Within r2SCAN, Y5RhPt2 (Pbam) is found to have an Y-4d N(E<sub>F</sub>) per eV per Y atom of 0.84, a Rh-4d N(E<sub>F</sub>) per eV per Rh atom of 0.089 and a Pt-5d N(E<sub>F</sub>) per eV per Pt atom of 0.12. Within r2SCAN, Ra (Im-3m) is found to have a Ra-6d N(E<sub>F</sub>) per eV per Ra atom of 0.91. Ni<sub>5</sub>SiTe<sub>2</sub> (I4/mmm) was studied in r2SCAN+rVV10, where its Ni-3d N(E<sub>F</sub>) per eV per Ni atom equals 0.53, its Si-3p N(E<sub>F</sub>) per eV per Si atom equals 0.25, its Te-5s N(E<sub>F</sub>) per eV per Te atom equals 0.005 and its Te-5p N(E<sub>F</sub>) per eV per Te atom equals 0.44. Nb4Ru5Ir4 (I4/m) was studied in r2SCAN, where its Nb-4d N(E<sub>F</sub>) per eV per Nb atom equals 0.42, its Ru-4d N(E<sub>F</sub>) per eV per Ru atom equals 0.62 and its Ir-5d N(E<sub>F</sub>) per eV per Ir atom equals 0.58. La2CuAl7 (P-4m2) was studied in r2SCAN, where its La-5d N(E<sub>F</sub>) per eV per La atom equals 0.39, its La-4f N(E<sub>F</sub>) per eV per La atom equals 0.11, its Cu-3d N(E<sub>F</sub>) per eV per Cu atom equals 0.063 and its Al-3p N(E<sub>F</sub>) per eV per Al atom equals 0.17. Within r2SCAN, Heusler Pd<sub>2</sub>ZrSn is found to have a Pd-4d N(E<sub>F</sub>) per eV per Pd atom of 0.23, a Zr-4d N(E<sub>F</sub>) per eV per Zr atom of 0.77, a Sn-5s N(E<sub>F</sub>) per eV per Sn atom of 0.021 and a Sn-5p N(E<sub>F</sub>) per eV per Sn atom of 0.25. Bi<sub>3</sub>OTe<sub>3</sub> (P6<sub>3</sub>/m) was studied in r2SCAN+rVV10, where its Bi-6s N(E<sub>F</sub>) per eV per Bi atom equals 0.004, its Bi-6p N(E<sub>F</sub>) per eV per Bi atom equals 0.28, its O-2p N(E<sub>F</sub>) per eV per O atom equals 0.041, its Te-5s N(E<sub>F</sub>) per eV per Te atom equals 0.023 and its Te-5p N(E<sub>F</sub>) per eV per Te atom equals 0.056. Mn<sub>2</sub>ZnN (Cmcm) was studied in r2SCAN, where its Mn-3d N(E<sub>F</sub>) per eV per Mn atom equals 0.40, its Zn-3d N(E<sub>F</sub>) per eV per Zn atom equals 0.008 and its N-2p N(E<sub>F</sub>) per eV per N atom equals 0.11. Within r2SCAN, La12SnGe5 (Immm) is found to have a La-5d N(E<sub>F</sub>) per eV per La atom of 0.83, a La-4f N(E<sub>F</sub>) per eV per La atom of 0.071, a Sn-5s N(E<sub>F</sub>) per eV per Sn atom of 0.006, a Sn-5p N(E<sub>F</sub>) per eV per Sn atom of 0.094, a Ge-4s N(E<sub>F</sub>) per eV per Ge atom of 0.008 and a Ge-4p N(E<sub>F</sub>) per eV per Ge atom of 0.11. Within r2SCAN, CaRh3Si2 (Imma) is found to have a Ca-3d N(E<sub>F</sub>) per eV per Ca atom of 0.13, a Rh-4d N(E<sub>F</sub>) per eV per Rh atom of 0.37 and a Si-3p N(E<sub>F</sub>) per eV per Si atom of 0.26. SmAuPb (P6<sub>3</sub>/mmc) was studied in r2SCAN, where its Sm-5d N(E<sub>F</sub>) per eV per Sm atom equals 0.74, its Au-5d N(E<sub>F</sub>) per eV per Au atom equals 0.10, its Pb-6s N(E<sub>F</sub>) per eV per Pb atom equals 0.020 and its Pb-6p N(E<sub>F</sub>) per eV per Pb atom equals 0.26. V<sub>6</sub>FeSn (Pm-3) was studied in r2SCAN, where its V-3d N(E<sub>F</sub>) per eV per V atom equals 1.02, its Fe-3d N(E<sub>F</sub>) per eV per Fe atom equals 0.50, its Sn-5s N(E<sub>F</sub>) per eV per Sn atom equals 0.026 and its Sn-5p N(E<sub>F</sub>) per eV per Sn atom equals 0.13.